r²SCAN with HSE06 band edges gives the Zr(La) defect in fergusonite LaNbO4 in C2/c, No. 15 (remark: further charges may be stable) a PL FWHM (300 K, hole capture, initial charge 0) of 0.66 eV.
r²SCAN+D3(BJ) gives the S(Se) defect (site 3 of 3) in WSe6ICl6 in P-1, No. 2 (1 of 12 replaced) a substitution energy E_sub of -0.04 eV.
r2SCAN gives inverse perovskite Nd3InN a temperature coefficient of resistivity at 300 K of 0.37 % per K, a volume resistivity at 77 K of 5.2 uOhm cm, a lowest 8 nm nanowire resistivity among the three axes at 300 K of 54 uOhm cm, a current-weighted average electron MFP ⟨ℓ⟩ at 300 K of 8.7 nm, a Drude relaxation time at 300 K of 15 fs and a κel at 300 K from the Wiedemann–Franz relation of 24 W/(m·K).
r2SCAN predicts that CaZn2Ti2O7 in Imm2, No. 44 (remark: signs depend on the cell's orientation) has an optical-phonon contribution to the Pockels tensor element r51 of 6.05 pm/V, an optical-phonon contribution to the Pockels tensor element r42 of 4.58 pm/V, an optical-phonon contribution to the Pockels tensor element r13 of 2.64 pm/V, an optical-phonon contribution to the Pockels tensor element r23 of 2.30 pm/V and an optical-phonon contribution to the Pockels tensor element r33 of 0.82 pm/V.
r²SCAN+rVV10 gives Cs2Y2UTe6 in C2/m an avg. Bader vol. (Cs) of 40.4 Å^3, an avg. Bader vol. (Y) of 16.6 Å^3, an avg. Bader vol. (U) of 22.7 Å^3 and an avg. Bader vol. (Te) of 49.6 Å^3.
HSE06 with spin–orbit coupling gives the InAlAs (In fraction 0.25)/InAlAs (In fraction 0.125) heterojunction, strained to GaAs (001) a conduction band offset of In0.125Al0.875As with respect to In0.25Al0.75As of -0.0307 eV, a valence band offset of In0.25Al0.75As with respect to In0.125Al0.875As of 0.109 eV, a calculated energy gap of In0.25Al0.75As of 1.79 eV and a calculated energy gap of In0.125Al0.875As of 1.87 eV.
r2SCAN predicts that Ca2PtGa3 in P63/mmc, No. 194 has a worst-axis resistivity scaling figure of merit ρ0 × λ of 29.6 ×10⁻¹⁶ Ω m².
r2SCAN gives Hf2MnPt in P4/mmm, No. 123 a Hf 5d contribution to N(EF) in states per eV per Hf atom of 0.74, a Mn 3d contribution to N(EF) in states per eV per Mn atom of 0.81 and a Pt 5d contribution to N(EF) in states per eV per Pt atom of 0.32.
r2SCAN predicts that Ba3Cu2O5 in Immm, No. 71 has an isochoric specific heat capacity (298 K) of 0.357 kJ/(kg K).
r2SCAN predicts that Mo2GaC in R-3m has a cell volume per atom of 13.5 Å³ per atom.
r2SCAN gives W6Fe7 mu phase a largest sphere-integrated spin magnetisation of 2.63 μB.
AFQMC on cohesion (against r²SCAN) gives BeZnSi2P4 in I-42m, No. 121 an AFQMC correction to the cohesive energy of 0.05 eV/atom.
r2SCAN gives Cr5Ge3 in I4/mcm, No. 140 a cell volume per atom of 14.7 Å³ per atom.
r2SCAN gives Be8Al2SiO11(BO3)F in R3m, No. 160 a formation energy from the elements of -2.88 eV/atom.
r2SCAN predicts that Ti4AlC2Se in P-6m2, No. 187 has a formation energy from the elements of -1.01 eV/atom.
SOGGA gives HfPd in P4/nmm a lowest Γ-point phonon frequency excluding acoustic modes (imaginary reported as negative) of 109.6 cm⁻¹.